First-principles data

PBE predicts that barium aluminum tantalate (Ba2AlTaO6) [Fm-3m, No. 225] has a unit-cell volume of 521.2 Å³ and a number of formula units Z of 4.
r2SCAN+D4 gives Li4F3 [R-3m, No. 166] a volume of the unit cell (hexagonal axes) of 199.7 Å³ and a number of atoms in the cell of 21.
PBEsol gives TlLa2NaS4 [P2/m, No. 10] a cell volume V (8 atoms) of 214.3 Å³.
PBEsol predicts that In3GaTe2Se2 [C2] has a unit cell volume (16 atoms) of 444.6 Å³.
PBEsol predicts that Hg2MgTe3 [P-3m1, No. 164] has a cell volume (Z = 1) of 161.8 Å³ and a volume per atom of 26.96 Å³.
PBEsol predicts that lithium carbonate (Li2CO3) [P2_1/m, No. 11] has a volume of the unit cell of 121.9 Å³ and a number of atoms in the cell of 12.
WC predicts that rock-salt yttrium monoselenide [Fm-3m, No. 225] has a unit cell volume (8 atoms) of 184.2 Å³.
PBEsol predicts that Pd4NiCoSn2 [Pmmm] has a volume of the conventional unit cell (8 atoms) of 117.3 Å³ and a volume per atom of 14.66 Å³.
SevenNet-l3i5 (machine-learned potential) gives rock-salt calcium oxide a unit-cell volume of 113.5 Å³, a number of formula units Z of 4 and a volume per atom of 14.19 Å³.
optB88-vdW predicts that NiPtGe [Pmn2_1, No. 31] has a volume of the conventional unit cell (12 atoms) of 176.4 Å³.
SevenNet-l3i5 (machine-learned potential) gives Ce2CuRuSi2 [P-4m2] a unit-cell volume (Z = 1) of 115.5 Å³.
r2SCAN+rVV10 gives PdLi2At6 [P-31m, No. 162] a unit cell volume of 312.9 Å³, a number of atoms in the cell of 9 and a volume per atom of 34.77 Å³.
PBEsol gives SnPbLi2S2Se2 [C2, No. 5] a unit cell volume of 371.6 Å³ and a number of atoms in the cell of 16.
r2SCAN+rVV10 predicts that Ge3As2Te2 [R-3m, No. 166] has a unit cell volume (hexagonal axes, 21 atoms) of 543.7 Å³.
r2SCAN predicts that chromium molybdate (Cr2Mo3O12) [R-3, No. 148] has a cell volume (hexagonal axes, Z = 6) of 1699 Å³.
HSE06 gives TaWV4 [Cmmm] a unit cell volume of 171.7 Å³ and a number of atoms in the cell of 12.
PBEsol gives InAlSc6N8 [Pmm2, No. 25] a unit cell volume of 176.7 Å³ and a number of formula units Z of 1.
r2SCANh gives perovskite YGaO3 [Pnma] a volume of the unit cell of 217.8 Å³ and a number of atoms in the cell of 20.
PBE predicts that Ca3Fe2Zn2P4 [C2/m] has a volume of the conventional unit cell (22 atoms) of 418.4 Å³.
PBEsol predicts that ZrNbC2 [P3m1, No. 156] has a unit cell volume (Z = 4) of 218.2 Å³.
r2SCAN, at 300 K with vibrations gives CdSiP2 [I-42d] a cell volume V of 342.2 Å³ and a number of atoms in the cell of 16.
HSE06 gives GaB4P4Sb [Imm2, No. 44] a volume of the unit cell (20 atoms) of 286.3 Å³.
PBE predicts that vacancy-ordered double perovskite rubidium hexachloroplatinate has a unit cell volume of 1073 Å³ and a number of atoms in the cell of 36.
SCAN+rVV10 gives Mg2NbRh4In [P4/mmm] a volume of the conventional unit cell of 120.9 Å³ and a number of formula units Z of 1.
r2SCAN predicts that ZrMgN2 [I4_1/amd, No. 141] has a unit cell volume (16 atoms) of 182.6 Å³.
vdW-DF2 predicts that La3CuN3 [P4/mmm] has a conventional cell volume (Z = 1) of 133.4 Å³.
SG4 predicts that GaInNa2Te4 [Amm2, No. 38] has a unit cell volume of 570.2 Å³, a number of formula units Z of 2 and a volume per atom of 35.64 Å³.
revTPSS gives pyrite iridium diselenide a cell volume (12 atoms) of 219.3 Å³ and a volume per atom of 18.27 Å³.
SevenNet-l3i5 (machine-learned potential) predicts that NbRuIrCo [Pmmm] has a unit cell volume of 57.15 Å³, a number of formula units Z of 1 and a volume per atom of 14.29 Å³.
PBEsol predicts that Pt2NiTe3 [C2/m] has a cell volume (Z = 4) of 516.3 Å³ and a volume per atom of 21.51 Å³.
SevenNet-0 (machine-learned potential) predicts that Ba2V3O9 [P21] has a unit cell volume (28 atoms) of 447.8 Å³.
WC gives Hg3RbNa2BiAs [P3m1] a unit cell volume (8 atoms) of 226.1 Å³ and a volume per atom of 28.26 Å³.